{"formula": "BiSc3Te2", "sg": "I4/mmm", "xc": "r2SCAN+rVV10", "dip position in the reflection spectrum [nm]": 540, "reflectivity at the bottom of the spectral dip [%]": 30}
{"formula": "PdPtAl3", "sg": "P3m1", "xc": "r²SCAN", "dip position in the reflection spectrum [nm]": 400, "reflectivity at the bottom of the spectral dip [%]": 38}
{"formula": "La5Cu2Ga3Al15", "sg": "I4mm", "xc": "r²SCAN", "dip position in the reflection spectrum [nm]": 520, "reflectivity at the bottom of the spectral dip [%]": 57}
{"formula": "TiNbGa", "sg": "P63/mmc", "xc": "r²SCAN", "dip position in the reflection spectrum [nm]": 690, "reflectivity at the bottom of the spectral dip [%]": 53}